First-principles data

| formula | space group | case | method | result |
|---|---|---|---|---|
| Sc2Se3 | C2/m | holes | HSE06 + SOC | Seebeck coefficient at 600 K and a carrier concentration of 1e+18 cm⁻³ 533 uV/K; Seebeck coefficient at 600 K and a carrier concentration of 1e+19 cm⁻³ 337 uV/K; Seebeck coefficient at 600 K and a carrier concentration of 1e+20 cm⁻³ 156 uV/K; Seebeck coefficient at 600 K and a carrier concentration of 1e+21 cm⁻³ 52 uV/K |
| monoclinic Gd2RuO6 | C2/c | - | DFT-HSE06 | high-frequency dielectric constant 4.80; refr. index 2.19; birefringence 0.129; below-bandgap Fresnel reflectance 0.139; αel 15.8 Å³ per formula unit |